DFT results

DFT (PBEsol) gives hafnium zirconium vanadium nitride (HfZr2VN2) (Amm2, no. 38) a volume of the conventional unit cell of 169.9 Å³ and a number of atoms in the cell of 12.
DFT (PBEsol) gives β-Mg2SiO4 a unit cell volume of 540.8 Å³, a number of atoms in the cell of 56 and a volume per atom of 9.657 Å³.
HSE12+SOC predicts that AlB2-type ZrB2 has a conventional cell volume of 30.38 Å³ and a number of formula units Z of 1.
PBE+D3(BJ) gives InLiBr2I2 (P2/m, no. 10) a unit cell volume of 184.9 Å³ and a number of formula units Z of 1.
DFT (PBEsol) predicts that scandium aluminum nitride (ScAlN2) (C2/m, no. 12) has a cell volume V of 157.4 Å³ and a number of formula units Z of 4.
r2SCAN meta-GGA predicts that Y2Ti2Fe15 intermetallic (R-3m, no. 166) has a conventional cell volume (hexagonal axes) of 807.1 Å³, a number of formula units Z of 3 and a volume per atom of 14.16 Å³.
r2SCAN meta-GGA gives CrFeNi2 intermetallic (I4/mmm, no. 139) a unit cell volume (16 atoms) of 182.7 Å³.
DFT (PBEsol) predicts that cherepanovite (RhAs) has a volume of the unit cell of 122.4 Å³, a number of atoms in the cell of 8 and a volume per atom of 15.30 Å³.
PET-OMAD-S (machine-learned potential) predicts that tetragonal CdCu2GeSe4 has a volume of the unit cell of 361.7 Å³ and a number of atoms in the cell of 16.
r2SCAN meta-GGA predicts that sodium manganese silicide (NaMn2Si2) (I4/mmm, no. 139) has a unit cell volume (Z = 2) of 173.9 Å³ and a volume per atom of 17.39 Å³.
r2SCAN meta-GGA predicts that Pt5Zn (Cmmm) has a cell volume (Z = 2) of 179.3 Å³ and a volume per atom of 14.94 Å³.
r2SCAN+rVV10 gives C3H10HgI3N (P21/c, no. 14) a volume of the unit cell of 1174 Å³, a number of atoms in the cell of 72 and a volume per atom of 16.30 Å³.
SCAN gives Cu2CaGeSe4 (I-4, no. 82) a unit cell volume of 389.4 Å³ and a number of atoms in the cell of 16.
r2SCAN meta-GGA gives TiNbW2Al12 intermetallic (Pmmm, no. 47) a unit-cell volume (Z = 1) of 243.4 Å³ and a volume per atom of 15.21 Å³.
PET-OMAD-S+D3(BJ) (machine-learned potential) predicts that potassium lithium beryllium phosphide (KLiBe2P2) (C2/m, no. 12) has a unit cell volume (12 atoms) of 188.6 Å³.
DFT (PBEsol) predicts that thallium barium tin telluride (Tl2BaSn2Te4) (C2/m, no. 12) has a cell volume (18 atoms) of 621.2 Å³.
rev-vdW-DF2 predicts that CdSnI3Br (Cm) has a conventional cell volume of 443.0 Å³, a number of atoms in the cell of 12 and a volume per atom of 36.91 Å³.
r2SCAN meta-GGA gives Ru6SiP3 (P21/m, no. 11) a cell volume V (Z = 2) of 275.2 Å³.
LAK predicts that KSbSeTe (R3m) has a volume of the conventional unit cell (hexagonal axes) of 406.5 Å³ and a number of atoms in the cell of 12.
MACE-MPA-0 (machine-learned potential) predicts that SiGe7 (P-43m, no. 215) has a unit cell volume (8 atoms) of 183.1 Å³.
DFT-LDA predicts that tantalum molybdenum sulfide (TaMoS4) (P-6m2, no. 187) has a unit cell volume of 105.3 Å³ and a number of atoms in the cell of 6.
DFT (PBEsol) predicts that BaNiCu2 intermetallic (R-3m, no. 166) has a unit cell volume (hexagonal axes) of 239.1 Å³ and a number of formula units Z of 3.
r2SCAN+rVV10 predicts that KFeNbTe3 (P21/m) has a unit cell volume of 331.4 Å³ and a number of atoms in the cell of 12.
r2SCAN+SOC gives hafnium aluminum nitride (Hf2AlN) (Immm, no. 71) a cell volume of 125.4 Å³, a number of formula units Z of 2 and a volume per atom of 15.68 Å³.
DFT-LDA predicts that tin selenide (SnSe) (P21/m, no. 11) (remark: doubtful) has a unit cell volume of 98.89 Å³ and a number of formula units Z of 2.
PET-MAD-S 1.6 (machine-learned potential) gives Si5C3Ge2 (C2, no. 5) a unit cell volume (Z = 2) of 277.0 Å³.
PET-OMat-S (machine-learned potential) gives ZnGeP2 (P-4m2, no. 115) a volume of the unit cell of 81.90 Å³ and a number of atoms in the cell of 4.
r2SCAN meta-GGA predicts that Al2AgIr2FeTi2 (P-4m2, no. 115) has a unit cell volume of 114.8 Å³ and a number of formula units Z of 1.
DFT (PBEsol) predicts that GaIn3NAs3 (Cm, no. 8) has a volume of the conventional unit cell of 369.8 Å³ and a number of formula units Z of 2.
r2SCAN+U gives strontium manganese technetium oxide (Sr2MnTcO6) (I4/m, no. 87) a unit cell volume of 242.0 Å³ and a number of atoms in the cell of 20.
DFT (PBEsol) gives potassium lithium selenide (KLiSe) (P4/nmm, no. 129) a unit cell volume of 142.8 Å³ and a number of atoms in the cell of 6.
DFT (PBEsol) gives Zn2SSe (C2, no. 5) a unit cell volume (8 atoms) of 165.9 Å³ and a volume per atom of 20.74 Å³.